SiC in P3m1
functional: DFT-PBEsol
volume of the unit cell (Z = 5): 104.8 Å³

BiNi₂SbP₂ in P2₁
functional: DFT (r2SCAN)
volume of the unit cell: 208.0 Å³
number of atoms in the cell: 12

Y2Cu2O5 in Pnn2
functional: DFT (r2SCAN)
volume of the unit cell: 237.1 Å³
number of atoms in the cell: 18
volume per atom: 13.17 Å³

TiZrGe in P4/nmm
functional: MACE-MPA-0 (machine-learned potential)
volume of the unit cell: 108.5 Å³
number of atoms in the cell: 6